{"formula": "HgP2", "sg": "Pna21, No. 33", "case": "electrons", "xc": "HSE06+SOC", "(PF/τ)_max (300 K) [×10¹⁰ W/(m K² s)]": 15, "(PF/τ)_max (600 K) [×10¹⁰ W/(m K² s)]": 37, "(PF/τ)_max (900 K) [×10¹⁰ W/(m K² s)]": 60}